DFT results

## bismuth copper oxyselenide (BiCuOSe) (space group P4/nmm)
PBEsol, harmonic results
phonon entropy at 298 K calculated with the PBEsol functional: 148.8 J/(mol K)
lowest phonon frequency at cell-doubling q-points (PBEsol, negative if imaginary): 24 cm⁻¹
PBEsol wavenumber of the highest mode at q = 0 with no LO-TO correction: 417 cm⁻¹
average phonon wavenumber in GGA-PBEsol: 168 cm⁻¹
ZPE (PBEsol): 31.2 meV per atom
band-edge ratio f_high/f_low of the first phonon stop band (PBEsol, 1 in the absence of a gap): 1.36

## HgNdCsSe₃ (space group Cmcm)
PBEsol, harmonic results
phonon entropy at 298 K calculated with the PBEsol functional: 286.8 J/(mol K)
lowest phonon frequency at cell-doubling q-points (PBEsol, negative if imaginary): 14 cm⁻¹
PBEsol wavenumber of the highest mode at q = 0 with no LO-TO correction: 186 cm⁻¹
average phonon wavenumber in GGA-PBEsol: 99 cm⁻¹
ZPE (PBEsol): 18.4 meV per atom
ratio of upper to lower edge frequency of the lowest phonon band gap (PBEsol, 1 if no gap): 1

## SnAgTm (space group P-62m)
PBEsol, harmonic results
phonon entropy at 298 K calculated with the PBEsol functional: 130.8 J/(mol K)
lowest phonon frequency at cell-doubling q-points (PBEsol, negative if imaginary): 25 cm⁻¹
PBEsol wavenumber of the highest mode at q = 0 with no LO-TO correction: 171 cm⁻¹
average phonon wavenumber in GGA-PBEsol: 108 cm⁻¹
ZPE (PBEsol): 20.2 meV per atom
ratio of upper to lower edge frequency of the lowest phonon band gap (PBEsol, 1 if no gap): 1

## AuNdSb₂ (space group P4/nmm)
PBEsol, harmonic results
phonon entropy at 298 K calculated with the PBEsol functional: 186.4 J/(mol K)
lowest phonon frequency at cell-doubling q-points (PBEsol, negative if imaginary): 26 cm⁻¹
PBEsol wavenumber of the highest mode at q = 0 with no LO-TO correction: 158 cm⁻¹
average phonon wavenumber in GGA-PBEsol: 96 cm⁻¹
ZPE (PBEsol): 17.9 meV per atom
ratio of upper to lower edge frequency of the lowest phonon band gap (PBEsol, 1 if no gap): 1

## ThZn4 (space group I4/mmm)
PBEsol, harmonic results
phonon entropy at 298 K calculated with the PBEsol functional: 195.5 J/(mol K)
lowest phonon frequency at cell-doubling q-points (PBEsol, negative if imaginary): 13 cm⁻¹
PBEsol wavenumber of the highest mode at q = 0 with no LO-TO correction: 234 cm⁻¹
average phonon wavenumber in GGA-PBEsol: 135 cm⁻¹
ZPE (PBEsol): 25.0 meV per atom
ratio of upper to lower edge frequency of the lowest phonon band gap (PBEsol, 1 if no gap): 1.1

## B1 thorium monoantimonide (ThSb)
PBEsol, harmonic results
phonon entropy at 298 K calculated with the PBEsol functional: 89.8 J/(mol K)
lowest phonon frequency at cell-doubling q-points (PBEsol, negative if imaginary): 41 cm⁻¹
PBEsol wavenumber of the highest mode at q = 0 with no LO-TO correction: 162 cm⁻¹
average phonon wavenumber in GGA-PBEsol: 105 cm⁻¹
ZPE (PBEsol): 19.6 meV per atom
ratio of upper to lower edge frequency of the lowest phonon band gap (PBEsol, 1 if no gap): 1.48

## tetragonal TmAgTe₂
PBEsol, harmonic results
phonon entropy at 298 K calculated with the PBEsol functional: 189.6 J/(mol K)
lowest phonon frequency at cell-doubling q-points (PBEsol, negative if imaginary): 30 cm⁻¹
PBEsol wavenumber of the highest mode at q = 0 with no LO-TO correction: 153 cm⁻¹
average phonon wavenumber in GGA-PBEsol: 95 cm⁻¹
ZPE (PBEsol): 17.7 meV per atom
ratio of upper to lower edge frequency of the lowest phonon band gap (PBEsol, 1 if no gap): 1

## Tm2CdGe2 (space group P4/mbm)
PBEsol, harmonic results
phonon entropy at 298 K calculated with the PBEsol functional: 200.5 J/(mol K)
lowest phonon frequency at cell-doubling q-points (PBEsol, negative if imaginary): 45 cm⁻¹
PBEsol wavenumber of the highest mode at q = 0 with no LO-TO correction: 250 cm⁻¹
average phonon wavenumber in GGA-PBEsol: 126 cm⁻¹
ZPE (PBEsol): 23.4 meV per atom
ratio of upper to lower edge frequency of the lowest phonon band gap (PBEsol, 1 if no gap): 1.21